We ran r2SCAN+rVV10 on SnY6Te3Se2 (C2/m) and found that its V/N is 27 Å^3/atom. We ran r2SCAN on the (101) surface plane of ZnMn7N2 (P4/mmm) (outermost layer Mn (out of Mn2N), subsurface 2 Mn and, on the other side, outermost layer MnN (out of Mn2N), subsurface MnZn, Mn2N and 2 Mn) and found that its average surface formation energy is 1.74 J m⁻² and its directionally averaged mean tensile surface stress f is 1.3 N/m. We ran r2SCAN on AgMg5Sc6 (Cmmm) and found that its Re εr at 633 nm wavelength is -4.0 and its absorptive part ε2 of the complex permittivity for 633 nm light is 17. We ran HSE06 on ordered Ti0.75Hf0.25S0.25Se1.75 (Cm) (remark: doubtful: it includes the strain energy of another functional's geometry) and found that its formation energy is -1.4 eV per atom. When AgYSe2 (Cm) is calculated with r2SCAN shifted to the HSE06 gap, the theoretical absorption onset relative to the band gap is 1.01 eV, the direct optical absorption onset E_onset at 10 μm⁻¹ is 3.01 eV, the direct absorption coefficient at 589 nm is 0.00 per μm and the η_max of an ideal 0.5 μm thick solar cell (direct transitions only) is 6.5 %. We ran HSE06 on C12H8N6 (P21/c) and found that its theoretical min. direct gap is 2.85 eV and its theoretical fundamental gap including spin–orbit effects is 2.85 eV. We ran r2SCAN+rVV10 on Ag2ScSbO5 (Imm2) and found that its ρ_calc is 6.43 g/cm3, its decomposition energy (negative if stable) is 90 meV per atom, its cohesive energy (E_coh) is 4.78 eV per atom and its DOS(EF) is 0.03 per eV per atom. We ran r2SCAN on Ni6TiSc5 (Immm) and found that its formation energy is -0.4 eV per atom. We ran r2SCAN+SOC on holes in Y3BiO3 (C2/m) (remark: The undoped crystal's own electrons and holes change the coefficient by 10 μV/K or more up to 10¹⁹ per cm³ at 600 K and up to 10¹⁹ at 900 K, and the second set's often at heavier doping and lower temperature too. Those values hang on the gap, and on giving electrons and holes the same relaxation time. r2SCAN usually makes a gap too narrow. HSE06 gives these bands a gap of 0.70 eV) and found that its maximum power factor per unit relaxation time (PF/τ) at room temperature is 18 ×10¹⁰ W/(m K² s), its maximum power factor per unit relaxation time (PF/τ) at 600 K is 43 ×10¹⁰ W/(m K² s) and its maximum power factor per unit relaxation time (PF/τ) at 900 K is 65 ×10¹⁰ W/(m K² s). We ran PBEsol on InNi3 (P63/mmc) ((11-20)-plane biaxial strain: +1.5%) and found that its net spin moment is 0.1 μ_B/atom. We ran r2SCAN on Sr2Pd4Sn3Si (P-4m2) and found that its spectral width of the hyperbolic regime is 0.00 eV and its mean interband ε″ (800–2500 nm) is 39. We ran r2SCAN+rVV10 shifted to the HSE06 gap on Hf2CrK2Se6 (C2/m) and found that its refractive index extrapolated to infinite wavelength is 2.67, its electronic part of the relative permittivity (εel) is 7.13, its Δn(λ → ∞) is 0.708, its birefringence at 589 nm is 1.883, its direct optical absorption onset E_onset at 1 μm⁻¹ is 1.38 eV and its theoretical absorption onset relative to the band gap is 0.11 eV. We ran r2SCAN+U on Co2TiO4 (Imma) and found that its formation energy is -2.1 eV per atom. Experimentally, Co2TiO4 (Fd-3m) has a formation enthalpy of -1447 kJ/mol (298 K). When ordered Zr0.125Ti0.875O2 (P1) is calculated with r2SCANh, the formation energy is -3.4 eV per atom. When MoV2TiO6 (R3) is calculated with r2SCAN+U, the elastic stiffness C15 is 34.1 GPa. We ran r2SCAN+rVV10 with HSE06 band edges on sulfur-site fluorine in NaRbS (P4/nmm) and found that its PL band width W(300 K) for hole capture by the 0 state is 0.43 eV. When HoAsS (Pnma) (temperature: 600 K) is calculated with r2SCAN (remark: metallic, and in good metals electrons carry most of the heat; the lattice part leaves out scattering by electrons, so may be too high), the a-axis κph within one 100 nm crystallite is 1.5 W/mK, the lattice thermal conductivity κL of an individual 100 nm crystallite along the b axis is 4.5 W/mK and the lattice thermal conductivity along the c axis within a single 100 nm grain is 4.1 W/mK. When NaIF4 (I4/mcm) is calculated with r2SCAN, the formation energy is -2.0 eV per atom. We ran r2SCAN+rVV10 on La4Sb3As (Cmmm) and found that its theoretical fundamental gap including spin–orbit effects is 0.00 eV. When IrCoV6 (Pm-3) is calculated with r2SCAN, the first-neighbor distance r(V–V) is 2.31 angstrom, the shortest V–Co bond length is 2.62 angstrom and the shortest V–Ir bond length is 2.63 angstrom. We ran r2SCAN on YNiRhGe2 (I-4m2) and found that its Bader partial charge averaged over Y sites is 1.75 e, its Bader partial charge averaged over Ni sites is -0.20 e, its Bader partial charge averaged over Rh sites is -0.80 e and its Bader partial charge averaged over Ge sites is -0.38 e. We ran r2SCAN on Zn4CdMgS6 (Cm) and found that its electron effective mass m* is 0.21 m_e. We ran r2SCAN on Zr4HfSc3 (Pmn21) and found that its electric field gradient (EFG) Vzz at hafnium nuclei is 14.1 ×10²¹ V/m², its EFG asymmetry parameter η at the Hf site is 0.30, its magnitude of the Hf quadrupole coupling constant is 1146 MHz and its Hf NQR frequency ν_NQR (highest line) is 243 MHz. When nitrogen-site sulfur in AlN (F-43m) (at the defect's most favorable μ limit) is calculated with r2SCAN with HSE06 band edges, the formation energy with the Fermi level at midgap is 0.50 eV. When ScCsO2 (P63/mmc) (cell parameters taken from CsLuO2) is calculated with MACE-MPA-0 (machine-learned potential) (remark: without LO-TO splitting), the top zone-centre optical mode is 489 cm⁻¹. We ran HSE06 on Sc3Gd2Rb5O10 (Cmcm) and found that its theoretical min. direct gap is 5.07 eV and its theoretical fundamental gap including spin–orbit effects is 4.99 eV. When TiHfMoC3 (Imm2) is calculated with r2SCAN, the V/N is 11 Å^3/atom. We ran r2SCAN with HSE06 band edges on the ZrSi/O-terminated diamond(110) interface (remark: this method failed its lab check) and found that its n-SBH is 2.40 eV and its p-SBH is 2.90 eV. When LiCoCO7P (P21) is calculated with HSE06, the theoretical min. direct gap is 2.68 eV. When Ga4Cu3NiLa2 (P-4m2) is calculated with r2SCAN (remark: metallic, and in good metals electrons carry most of the heat), the ratio of bulk modulus to shear modulus is 4.16, the longitudinal wave velocity is 4.12 km/s, the speed of sound (transverse waves) is 1.76 km/s, the vm is 1.99 km/s, the Debye characteristic temperature is 225 K and the minimum lattice thermal conductivity κ_min is 0.62 W/mK. When FeAu2In (Pmmm) (+3% uniaxial strain along [100]) is calculated with PBEsol (remark: doubtful), the maximum first-shell Au–neighbour separation r_max is 2.900 angstrom. When GeTeBr (C2/m) is calculated with r2SCAN+rVV10, the electron effective mass along b is 0.23 m_e, the conduction-band effective mass at 25° from the normal to the (001) plane is 0.64 m_e and the [10−1]-direction electron mass is 1.1 m_e.